Simulation summary

- C15 TiCo2 (Fd-3m), Co 2p core level, reference: CoTe2, in space group 164: r²SCAN binding energy from the Fermi level 778.52 eV, binding energy shift 0.46 eV, initial state part of the shift 1.07 eV, screening part of the shift -0.61 eV
- CsNaTe2Zn (C2/c, No. 15): r2SCAN+rVV10 quadrupole coupling size (Na) 1.88 MHz, highest NQR line (Na) 0.943 MHz, field gradient Vzz (Zn) -1.33 ×10²¹ V/m², field gradient's asymmetry (Zn) 0.59, quadrupole coupling size (Zn) 3.92 MHz, highest NQR line (Zn) 1.11 MHz
- LaNiP2Ru (I-4m2, No. 119): r²SCAN mean Bader basin volume (La) 21.6 Å³, mean Bader basin volume (Ni) 11.5 Å³, mean Bader basin volume (Ru) 16.1 Å³, mean Bader basin volume (P) 18.2 Å³
- La12Ni6Si (Im-3): r²SCAN quadrupole coupling size (Ni) 26.8 MHz, highest NQR line (Ni) 13.8 MHz, field gradient Vzz (Si) 0.00 ×10²¹ V/m²
- Ca2GaNiPt (Imm2, No. 44), at 4.5 GPa: r²SCAN longest distance from Ca to its first shell of neighbours 3.495 Å, change in volume -5.209 %
- Ga2HgSe2Si6 (R-3m, No. 166): HSEsol magnetic moment 0.0 μB per atom
- AgAlTe4Zn2 (I-42m, No. 121), H interstitial: r2SCAN+rVV10 with HSE06 band edges transition level above valence band (+1/-1) 0.90 eV, transition level below conduction band (+1/-1) 1.18 eV
- AsGeP (C2, No. 5), at 600 K: r2SCAN+rVV10 frequency below which heat is carried (50%) 38 cm-1, frequency below which heat is carried (90%) 82 cm-1